First-principles data

r2SCAN with HSE06 band edges gives O_i in baryte (barium sulphate) (under the most favorable growth conditions for the defect) a formation energy with Fermi level in mid gap of 2.35 eV. r2SCAN+rVV10 with HSE06 band edges predicts that Se on Te's site in BaTe2 in I4/mcm (in the growth that favours it most) has a formation energy with Fermi level in mid gap of 0.31 eV. r2SCAN with HSE06 band edges predicts that O_i in Mg2GeO4 (magnesium orthogermanate) in #74 (under the most favorable growth conditions for the defect) has a formation energy with Fermi level in mid gap of 3.20 eV. r2SCAN+rVV10 with HSE06 band edges predicts that S_Se in CsTeSe3 in #14 (Wyckoff site 4e at 0.12, 0.6, 0.47, growth conditions giving the lowest defect formation energy) (remark: further charges may be stable) has a formation energy with Fermi level in mid gap of 0.05 eV. r2SCAN with HSE06 band edges predicts that S_i in sodalite-type Mg4P6N12S (under the most favorable growth conditions for the defect) has a formation energy with Fermi level in mid gap of 2.38 eV. r2SCAN with HSE06 band edges gives O_P in B2AsP in #115 (under the most favorable growth conditions for the defect) a formation energy with Fermi level in mid gap of 4.75 eV. r2SCAN with HSE06 band edges gives Li on Sr's site in Sr2MgWO6 in I4/m (in the growth that favours it most) a formation energy with Fermi level in mid gap of 0.99 eV. r2SCAN+rVV10 with HSE06 band edges gives Ni_Bi in skippenite (Bi2TeSe2) in #166 (under the most favorable growth conditions for the defect) (remark: further charges may be stable) a formation energy with Fermi level in mid gap of 0.88 eV. r2SCAN+rVV10 with HSE06 band edges predicts that F_Te in Ga2Te5 (digallium pentatelluride) in #87 (Wyckoff site 8h, x = 0.19, y = 0.33, z = 0, growth conditions giving the lowest defect formation energy) (remark: further charges may be stable) has a formation energy with Fermi level in mid gap of 1.52 eV. r2SCAN+rVV10 with HSE06 band edges predicts that Se on Br's site in CsCdBr3 in P63/mmc (in the growth that favours it most) has a formation energy with Fermi level in mid gap of 1.04 eV. r2SCAN+rVV10 with HSE06 band edges gives Cr on Bi's site in TlBiS2 in R-3m (in the growth that favours it most) a formation energy with Fermi level in mid gap of 0.66 eV. r2SCAN+rVV10 with HSE06 band edges predicts that Sn on In's site in Zn3In2Se6 in R3 (site 3a at 0 0 0.5, in the growth that favours it most) (remark: further charges may be stable) has a formation energy with Fermi level in mid gap of 0.37 eV. r2SCAN with HSE06 band edges predicts that As on Zn's site in chalcopyrite ZnGeAs2 in I-42d (in the growth that favours it most) (remark: further charges may be stable) has a formation energy with Fermi level in mid gap of 1.83 eV. r2SCAN with HSE06 band edges gives Ni on Cu's site in Sr4Cu2O7 in P21/c (in equilibrium with the phases into which the crystal would decompose) a formation energy with Fermi level in mid gap of 0.40 eV. r2SCAN with HSE06 band edges predicts that Vac_Ga in InGa7N8 in #8 (2a site (0.09, 0, 0.67), in equilibrium with the host's decomposition products) (remark: further charges may be stable) has a formation energy with Fermi level in mid gap of 6.17 eV. r2SCAN+rVV10 with HSE06 band edges predicts that Te vacancy in BaAgScTe2Se in Cmcm (in the growth that favours it most) (remark: further charges may be stable; By its imaginary polar vibration the perfect crystal would distort at 0 K, and these numbers are for the undistorted form) has a formation energy with Fermi level in mid gap of 2.34 eV. r2SCAN+rVV10 with HSE06 band edges predicts that O_Se in InSbSe in #6 (Wyckoff 1a (0.6, 0, 0.86), at the chemical potential limit that most favors the defect) has a formation energy with Fermi level in mid gap of 0.87 eV. r2SCAN with HSE06 band edges predicts that H_i in celestine (strontium sulphate) in #62 (under the most favorable growth conditions for the defect) has a formation energy with Fermi level in mid gap of 2.25 eV. r2SCAN+rVV10 with HSE06 band edges predicts that N_O in tellurite (tellurium(IV) oxide) (8c site at fractional coordinates (0.14, 0.17, 0.97), growth optimized for forming this defect) has a formation energy with Fermi level in mid gap of 3.03 eV. r2SCAN with HSE06 band edges gives O vacancy in ZnC2O4 in P21/c (site 4e at 0.36 0.71 0.64, in the growth that favours it most) (remark: further charges may be stable) a formation energy with Fermi level in mid gap of 2.52 eV. r2SCAN with HSE06 band edges gives Co_Zn in Zn8TeSe7 in #216 (Wyckoff site 16e at 0.13, 0.13, 0.13, growth conditions giving the lowest defect formation energy) a formation energy with Fermi level in mid gap of 0.19 eV. r2SCAN+rVV10 with HSE06 band edges predicts that Vac_O in Sr4Bi2O in #139 (under the most favorable growth conditions for the defect) (remark: further charges may be stable; By its imaginary polar vibration the perfect crystal would distort at 0 K, and these numbers are for the undistorted form) has a formation energy with Fermi level in mid gap of -0.10 eV. r2SCAN+rVV10 with HSE06 band edges predicts that Vac_Cd in Ag2CdSiSe4 in #121 (under the most favorable growth conditions for the defect) (remark: further charges may be stable) has a formation energy with Fermi level in mid gap of 0.64 eV. r2SCAN+rVV10 with HSE06 band edges gives P_S in BaS3 (barium trisulfide) in #113 (2c site at fractional coordinates (0, 0.5, 0.21), growth optimized for forming this defect) a formation energy with Fermi level in mid gap of 1.85 eV. r2SCAN+rVV10 with HSE06 band edges predicts that Sb_Te in CdTe (cadmium(II) telluride) (under the most favorable growth conditions for the defect) (remark: further charges may be stable) has a formation energy with Fermi level in mid gap of 0.65 eV. r2SCAN+rVV10 with HSE06 band edges predicts that P vacancy in NaP15 in P-1 (site 2i at 0.11 0.91 0.35, in the growth that favours it most) (remark: further charges may be stable) has a formation energy with Fermi level in mid gap of 1.48 eV. r2SCAN with HSE06 band edges gives Sn_Sb in Li3DySb2 in #164 (under the most favorable growth conditions for the defect) (remark: further charges may be stable) a formation energy with Fermi level in mid gap of 0.07 eV. r2SCAN+rVV10 with HSE06 band edges gives interstitial H in CsTmS2 in R-3m (in the growth that favours it most) a formation energy with Fermi level in mid gap of 1.59 eV. r2SCAN+rVV10 with HSE06 band edges predicts that Vac_Se in SiAs4Se8 in #216 (Wyckoff site 16e at 0.62, 0.62, 0.62, growth conditions giving the lowest defect formation energy) (remark: further charges may be stable) has a formation energy with Fermi level in mid gap of 1.00 eV. r2SCAN with HSE06 band edges gives Tb on Ca's site in CaTiTeO6 in P312 (in the growth that favours it most) a formation energy with Fermi level in mid gap of -0.58 eV. r2SCAN+rVV10 with HSE06 band edges predicts that Vac_Si in monoclinic silicon monoarsenide (most favourable growth environment for this defect, position 4i, (x, y, z) = (0.37, 0, 0.59)) (remark: further charges may be stable) has a formation energy with Fermi level in mid gap of 2.11 eV. r2SCAN with HSE06 band edges predicts that interstitial Mg in MgNH in P6/m (in equilibrium with the phases into which the crystal would decompose) has a formation energy with Fermi level in mid gap of 1.24 eV.